Calculated properties

- PuPdPt2 (No. 123): r²SCAN volume of the unit cell (Z = 1) 70.60 Å³
- Cu2ZnTiS2Se2 (No. 42): HSE volume of the conventional unit cell 662.8 Å³, number of atoms in the cell 32
- SnBiSbS4 (No. 160): rVV10 cell volume (hexagonal axes, Z = 3) 543.6 Å³
- Si7Ge (No. 8): DFT-LDA cell volume V 316.8 Å³, number of formula units Z 2